Simulation summary

Ge2SbGaTe5 (P3m1, no. 156) by LDA → unit cell volume 243.2 Å³, number of formula units Z 1
Cu2CsS2 (P4/mbm, no. 127) by r2SCAN+rVV10 → unit-cell volume (10 atoms) 266.9 Å³
magnesium silicon nitride (R-3m, no. 166) by r2SCANh → volume of the unit cell (hexagonal axes, 12 atoms) 99.72 Å³, volume per atom 8.310 Å³
AlGa4P4As (Imm2, no. 44) by rMS-RPBEl → cell volume 425.2 Å³, number of formula units Z 2